First-principles data

At the DFT-r2SCAN level, Sn$_6$RhSc$_2$ [#65] shows a unit cell volume (18 atoms) of 412.6 Å³. At the DFT-HSE06 level, Ca$_2$AsH [#129] shows a unit cell volume (8 atoms) of 160.2 Å³ and a volume per atom of 20.03 Å³. At the DFT (LDA) level, Ru$_2$SrO$_6$ [#162] shows a unit cell volume (Z = 1) of 116.3 Å³ and a volume per atom of 12.93 Å³. At the DFT-PBEsol level, GaPd$_7$As$_2$ [#139] shows a unit cell volume (20 atoms) of 310.7 Å³.